{"formula": "MoRu3Ge2", "sg": "P4/mmm", "xc": "PET-OMAD-S (machine-learned potential)", "single-crystal elastic constant C44 [GPa]": 116.4, "Poisson's ratio (Voigt–Reuss–Hill average)": 0.302, "v_L (polycrystal) [km s⁻¹]": 6.021, "transverse elastic wave velocity in the polycrystal [km s⁻¹]": 3.205, "Θ_D (elastic) [K]": 445.5}
{"formula": "Mg0.875V0.125S", "sg": "Fm-3m", "case": "random alloy", "xc": "HSE", "calculated band gap [eV]": 2.9}
{"formula": "SrZn4Si3", "sg": "P4/mmm", "xc": "r²SCAN", "mean atomic volume [A^3/atom]": 18}
{"formula": "BeHgZn2S4", "sg": "I-42m", "xc": "DD-r²SCANH", "calculated minimum direct band gap [eV]": 3.192}
{"formula": "Fe31Pd32P", "sg": "I4/mmm", "xc": "r²SCAN", "magnetic moment [Bohr magnetons per atom]": 1.7}
{"formula": "CrSb3S8", "sg": "R-3m", "xc": "r²SCAN+rVV10", "Cr spin moment magnitude (with SOC) [μ_B]": 2.46, "total spin magnetic moment with spin-orbit coupling [μB per formula unit]": 1.82}
{"formula": "CdC6O4Cl2·3H2O", "sg": "C2/c", "xc": "r²SCAN+rVV10", "m_e* [m_0]": 5.10}
{"formula": "LaRhIrGa2", "sg": "I-4m2", "xc": "r²SCAN", "average imaginary part of the interband relative permittivity (800–2500 nm)": 24}
{"formula": "BiSbTe3", "sg": "R3m", "case": "(0001) surface, ending in Te over Bi, from the bulk band edges", "xc": "r²SCAN+rVV10", "CBM depth below vacuum [eV]": 4.5}
{"formula": "ScPdAl3", "sg": "Pnma", "xc": "r²SCAN", "mean atoms-in-molecules (AIM) basin volume for Sc [Å^3]": 13.0, "mean atoms-in-molecules (AIM) basin volume for Pd [Å^3]": 32.9, "mean atoms-in-molecules (AIM) basin volume for Al [Å^3]": 14.0}
{"formula": "C8H20F6N4O6PRh2", "sg": "P-1", "xc": "r²SCAN+rVV10", "spin splitting between the valence band edges [eV]": 0.01, "absolute difference between majority- and minority-spin CBM energies [eV]": 1.88}
{"formula": "RbDy2CuSeS3", "sg": "Cmcm", "xc": "r²SCAN", "Cu–S nearest-neighbor distance [Å]": 2.33, "Cu–Se nearest-neighbor distance [Å]": 2.43, "Dy–S nearest-neighbor distance [Å]": 2.72, "Rb–Se nearest-neighbor distance [Å]": 3.25}
{"formula": "NiSi2(111)/Bi2Ti4O11(20-1)", "xc": "r²SCAN+rVV10", "shortest nearest-neighbour distance across the interface [Å]": 1.67, "interface dipole potential [eV]": 0.73}
{"formula": "LuTaO4", "sg": "Cmc2_1", "xc": "RS-DDH", "calculated minimum direct band gap [eV]": 6.011}
{"formula": "GaSnSbSiS6", "sg": "P-1", "xc": "optB86b-vdW", "magnetic moment [Bohr magnetons per atom]": 0.0}
{"formula": "CaAgAl4", "sg": "C2/m", "xc": "r²SCAN", "free-carrier plasma frequency [eV]": 4.21, "Fermi-surface rms average of v_F [×10⁵ m/s]": 6.10, "electrical resistivity times electron MFP [×10⁻¹⁶ Ω m²]": 18.3, "smallest principal plasma frequency [eV]": 3.89, "plasma frequency along the direction where it is highest [eV]": 4.41, "product of resistivity and electron mean free path along the most favourable axis [×10⁻¹⁶ Ω m²]": 16.8}
{"formula": "Zr2Ir2BiAs", "sg": "Pm", "xc": "r²SCAN", "per-atom electron population of the occupied Bi(6p) states": 3.5, "occupied Bi 6p band center relative to the valence band maximum [eV]": -3.47, "per-atom electron population of the occupied As(4s) states": 1.6, "occupied As 4s band center relative to the valence band maximum [eV]": -11.52, "per-atom electron population of the occupied As(4p) states": 3.7, "occupied As 4p band center relative to the valence band maximum [eV]": -3.74}
{"formula": "LaMnSb2", "sg": "P4/nmm", "xc": "r²SCAN+rVV10", "EFG V_zz (La) [×10²¹ V/m²]": -2.86, "EFG asymmetry parameter η at the La site": 0.00, "La NQCC (absolute value) [MHz]": 14.2, "highest zero-field quadrupole resonance frequency of the La nuclei [MHz]": 3.05, "EFG V_zz (Mn) [×10²¹ V/m²]": -1.18, "EFG asymmetry parameter η at the Mn site": 0.00}
{"formula": "YBi2IrO8", "sg": "Cmmm", "xc": "r²SCAN", "magnetic moment [Bohr magnetons per atom]": 0.0}
{"formula": "Cu3Au-type La3In", "xc": "r²SCAN", "Bader partial charge averaged over La sites [e]": 0.58, "Bader partial charge averaged over In sites [e]": -1.74}
{"formula": "Y4SnTe3", "sg": "Cmmm", "case": "119Sn Mössbauer spectrum", "xc": "r²SCAN+rVV10", "Sn IS vs. CaSnO3 or SnO2 [mm/s]": 1.84, "Sn Mössbauer ΔE_Q [mm/s]": 0.07, "EFG V_zz (Sn) [×10²¹ V/m²]": 0.75, "EFG asymmetry parameter η at the Sn site": 0.99}
{"formula": "Y2Ni3GaSi4", "sg": "P-4m2", "xc": "r²SCAN", "shear modulus [GPa]": 68.2, "elastic modulus [GPa]": 176, "Poisson coefficient": 0.29, "crystallographic density D_x [g/cm³]": 5.86, "bulk modulus −V(∂P/∂V) [GPa]": 138, "elastic anisotropy index Aᵁ": 0.36}
{"formula": "La(CN2)Cl", "sg": "P2_1/m", "case": "H_i center", "xc": "r²SCAN with HSE06 band edges", "zero-phonon line for hole capture in charge state -1 [eV]": 2.71, "relaxation energy E_rel (hole capture, initial charge -1) [eV]": 2.02, "mean phonon energy of the q → q + 1 hole-capture transition with q = -1 [meV]": 25, "lower bound to the Huang-Rhys S factor for hole capture at a centre in charge state -1": 79.4, "classical barrier for nonradiative hole capture in charge state -1 [eV]": 0.06}
{"formula": "Fm-3m Ag(111) on P63/mmc MgMoN2(0001)", "xc": "r²SCAN+rVV10 with HSE06 band edges", "remark": "this method failed a lab check: a barrier's change between two metals on one substrate", "n-type Schottky barrier [eV]": 1.53, "p-type Schottky barrier [eV]": -0.254}